DFT results

compound  space group  theory  result
Si2O3H2  R-3, #148  rev-vdW-DF2  unit-cell volume (hexagonal axes) 1045 Å³; number of atoms in the cell 84
TiCoNiAl  F-43m, #216  DFT (r2SCAN)  unit cell volume (16 atoms) 200.8 Å³
cristobalite-like boron phosphate  -  r2SCAN+D4  unit cell volume 124.4 Å³; number of atoms in the cell 12
BaNiSn2Ge  I4mm, #107  r2SCAN+rVV10  cell volume 233.5 Å³; number of atoms in the cell 10; volume per atom 23.35 Å³
CsCu2F3  Cmcm  WC  cell volume (Z = 4) 392.9 Å³
Na3Cu3SeS2  Cmcm, #63  r2SCAN+rVV10  cell volume V (Z = 4) 650.5 Å³; volume per atom 18.07 Å³
BaSr3Mg2As3P  Cm, #8  DFT-PBEsol  cell volume 569.6 Å³; number of atoms in the cell 20
GeSc2Te4  F222, #22  DFT-PBEsol  conventional cell volume 778.3 Å³; number of formula units Z 4
Mo4Co4SiGe3  P-43m, #215  PET-OMat-S (machine-learned potential)  cell volume 177.8 Å³; number of formula units Z 1
CrFe2AlB4  Pmmm, #47  DFT (r2SCAN)  unit cell volume (Z = 1) 68.24 Å³
CsYbS2  R-3m  r2SCAN+rVV10  conventional cell volume (hexagonal axes, 12 atoms) 335.4 Å³
MgCd3S4  P-43m, #215  r2SCANh  unit cell volume 196.6 Å³; number of formula units Z 1